First-principles data

r²SCAN+rVV10 gives C24H38N4NiO4P2S4 (P-1) an elastic constant C11 of 11.4 GPa, an elastic constant C12 of 8.0 GPa, an elastic constant C13 of 10.6 GPa, an elastic constant C22 of 19.2 GPa, an elastic constant C23 of 15.2 GPa and an elastic constant C33 of 30.3 GPa.
r2SCAN gives Y2ScZrN4 (P2/m) an elastic constant C46 of 1.8 GPa.